Simulation summary

Crystal & Space group & Method & Remark & Result & experiment \\
\hline
orthorhombic GaRu$_3$Mn$_2$ & Cmmm, No. 65 & r2SCAN meta-GGA & - & logarithmic derivative of the magnetic moment with respect to volume 0.98; bulk modulus B 213 GPa & - \\
Rb2CuBrCl2I & Amm2 & revTPSS & not the ground state; doubtful: the run may have ended in a false, metastable or unconverged electronic or spin state & largest atomic spin magnetic moment 0.000 μB & - \\
monoclinic Al$_3$Au$_3$Sr & P2$_1$/m, No. 11 & r2SCAN meta-GGA & - & Drude plasma energy ħΩ_p 4.61 eV; Fermi-surface rms average of v$_F$ 6.83 ×10⁵ m/s; ρ$_0$ × λ 17.0 ×10⁻¹⁶ Ω m²; smallest principal plasma frequency 2.84 eV; max. plasma freq. 5.69 eV; figure of merit ρλ along the optimal transport axis 11.8 ×10⁻¹⁶ Ω m² & - \\
monoclinic V$_2$MnO$_6$ & C2/c, No. 15 & r2SCAN+U & - & formation energy from the elements -2.3 eV per atom & V2MnO6 (C2/m): formation enthalpy = -477.9 kcal/mol (powder, 298.15 K, from the elements, solution calorimetry) \\